DFT results

tausonite (strontium titanium trioxide), +1.5% shear deformation between [001] and [110] by PET-OMAD-S+D3(BJ) (machine-learned potential) => E_strain 0.947 meV per atom, shear component of the stress tensor 1.738 GPa
CaMgNiGa2 (P4/mmm, No. 123), under 6 GPa by OFR2 => D(E) averaged from about 0.2 eV below to about 0.2 eV above EF 0.453 states/eV per atom
ferrous dihydrogen pyrophosphate (C2/c, No. 15), 300 K by r2SCAN+U => 3rd-order/2nd-order force ratio in percent for thermal displacements with classical statistics 14
InPdAu6 (I4/mmm, No. 139) by WC (remark: doubtful: it includes the strain energy of another functional's geometry) => formation energy per atom -0.14 eV per atom
Rb2Pu2ZrSe6 (C2/m, No. 12) by HSE06 hybrid DFT => theoretical minimum direct energy gap 2.09 eV
C4H3BF2LiNO4 (Pnma, No. 62) by r2SCAN+rVV10 => pressure coefficient of the band gap dE_g/dP -17.7 meV/GPa, theoretical bandgap volume deformation potential αV 0.29 eV, theoretical direct band gap deformation potential ∂Eg,dir/∂ln V 0.50 eV, incompressibility K 16.4 GPa
In2Ga2AlN5 (R3m, No. 160) by BEEF-vdW => volume per atom 13.3 Å3/atom
Mn4CuZnN2 (Amm2) by r2SCAN meta-GGA => (ρλ)_max (worst transport axis) 85.8 ×10⁻¹⁶ Ω m²